* Ba4BiNTe [I4mm], element: Ba: PBEsol, harmonic single-axis r.m.s. vibration amplitude of barium at 298 K calculated with the PBEsol functional 0.135 Å